- RbB2PO6 (I-42d, #122): r²SCAN volume of the unit cell (160 atoms) 1805 Å³
- BSCl (P21/m): rev-vdW-DF2 unit cell volume (Z = 2) 110.7 Å³, volume per atom 18.45 Å³
- Nb4Cu4BiAgCs10Te20 (C2, #5): r²SCAN cell volume 3292 Å³, number of formula units Z 2, volume per atom 41.15 Å³
- PbCdP2 (I-42d, #122): r²SCAN cell volume V (16 atoms) 433.5 Å³, volume per atom 27.09 Å³
- cubic La2O3: BLYP volume of the conventional unit cell 1537 Å³, number of atoms in the cell 80
- PtSe2I6 (P-1, #2): rev-vdW-DF2 volume of the conventional unit cell (Z = 1) 330.9 Å³, volume per atom 36.76 Å³
- ZnMoNb2 (P4/mmm, #123): BLYP cell volume V (4 atoms) 69.70 Å³
- Ti2Ca3Si3O12 garnet: r²SCAN cell volume (160 atoms) 1795 Å³
- HfO2 (Pca21): GGA-PBEsol cell volume 130.3 Å³, number of atoms in the cell 12, volume per atom 10.86 Å³
- KRbLiAs (F-43m, #216): GGA-PBEsol volume of the unit cell 504.1 Å³, number of formula units Z 4, volume per atom 31.51 Å³
- BaB6 (Pm-3m, #221): revPBE+D3 unit cell volume (7 atoms) 75.81 Å³
- MgCuInSn (P3m1): LDA unit-cell volume (Z = 1) 84.15 Å³